Computed values

When Pd5NiGe3 (space group Amm2) is calculated with PBEsol, the cell volume V is 256.8 Å³ and the number of atoms in the cell is 18. We ran revPBE+D3(BJ) on trigonal CaZn5O6 (space group P3m1, #156) and found that its cell volume (Z = 1) is 155.6 Å³ and its volume per atom is 12.96 Å³. When orthorhombic SO2 (space group Ima2, #46) is calculated with PBEsol, the volume of the unit cell is 532.6 Å³ and the number of formula units Z is 8. When johachidolite CaAlB3O7 is calculated with r²SCAN, the conventional cell volume (Z = 4) is 407.5 Å³. We ran r²SCAN+SOC on cubic Li3Cd (space group Fm-3m, #225) and found that its volume of the unit cell (Z = 4) is 293.1 Å³. When tetragonal CsReF8 (space group P4/nmm, #129) is calculated with r²SCAN, the cell volume V (Z = 2) is 316.4 Å³. We ran PBEsol on cubic PbZrO3 (space group Pm-3m) and found that its cell volume (Z = 1) is 70.63 Å³ and its volume per atom is 14.13 Å³. We ran r²SCAN on orthorhombic Cu2MnGeTe4 (space group Fmm2, #42) and found that its cell volume (Z = 4) is 891.7 Å³. When rhombohedral Fe2S3 (space group R-3c, #167) is calculated with PBE, the unit cell volume (hexagonal axes, Z = 6) is 414.6 Å³ and the volume per atom is 13.82 Å³. When W2TaMo (space group Ama2) is calculated with PET-OMat-S (machine-learned potential), the conventional cell volume (16 atoms) is 269.6 Å³ and the volume per atom is 16.85 Å³. We ran r²SCAN on tetragonal Ta4CoSi (space group P4/mcc, #124) and found that its cell volume V (12 atoms) is 189.4 Å³ and its volume per atom is 15.78 Å³. We ran PET-OMat-S (machine-learned potential) on tetragonal AlAsS4 (space group I-4, #82) and found that its unit-cell volume (Z = 2) is 306.1 Å³. We ran PBEsol on hexagonal NaAgS (space group P-6m2, #187) and found that its volume of the unit cell is 62.35 Å³ and its number of formula units Z is 1. We ran r²SCAN on monoclinic Zr5GaBi (space group P21/m, #11) and found that its cell volume V (28 atoms) is 632.5 Å³. We ran MACE-MPA-0+D3(BJ) (machine-learned potential) on AgAsO3 (space group R-3) and found that its volume of the conventional unit cell (hexagonal axes, Z = 6) is 368.0 Å³. We ran PET-OMAD-S (machine-learned potential) on monoclinic SnCrO5 (space group Pm, #6) and found that its unit cell volume (7 atoms) is 85.98 Å³.